{"compound": "Pb2Pd", "space_group": "I4/mcm, #140", "method": "MACE-MPA-0 (machine-learned potential)", "volume of the unit cell (12 atoms) [Å³]": 291.8, "volume per atom [Å³]": 24.32}
{"compound": "Pd4Te3SeI8", "space_group": "Cm, #8", "method": "MACE-MPA-0+D3(BJ) (machine-learned potential)", "volume of the conventional unit cell (Z = 2) [Å³]": 937.5}
{"compound": "Ta2N2PBr", "space_group": "Pc, #7", "method": "DFT (PBE)", "cell volume [Å³]": 244.0, "number of formula units Z": 2}
{"compound": "V3Ti3N", "space_group": "Fd-3m, #227", "method": "DFT (r2SCAN)", "unit-cell volume (112 atoms) [Å³]": 1493}
{"compound": "AuKF4", "space_group": "I4/mcm, #140", "method": "DFT (PBEsol)", "unit cell volume (Z = 4) [Å³]": 412.2}
{"compound": "CsSiN", "space_group": "P4/nmm, #129", "method": "r2SCAN+SOC", "cell volume [Å³]": 199.6, "number of formula units Z": 2}
{"compound": "Ga2Zn2S5", "space_group": "P2_1, #4", "method": "DFT (r2SCAN)", "unit cell volume [Å³]": 374.6, "number of atoms in the cell": 18}
{"compound": "Zn4HgSTe4", "space_group": "Imm2, #44", "method": "DFT (r2SCAN)", "volume of the conventional unit cell [Å³]": 557.6, "number of atoms in the cell": 20}
{"compound": "Ni2In-type NiMnGe", "method": "DFT (r2SCAN)", "volume of the unit cell (6 atoms) [Å³]": 78.06}
{"compound": "Li2TlBi", "space_group": "Fm-3m", "method": "DFT (r2SCAN)", "cell volume (16 atoms) [Å³]": 366.2, "volume per atom [Å³]": 22.89}
{"compound": "AlGaSc2N4", "space_group": "P4mm, #99", "method": "DFT (PBEsol)", "volume of the conventional unit cell [Å³]": 80.96, "number of formula units Z": 1}
{"compound": "IrOsMo", "space_group": "P2_1/m, #11", "method": "DFT (r2SCAN)", "unit cell volume [Å³]": 173.9, "number of formula units Z": 4, "volume per atom [Å³]": 14.49}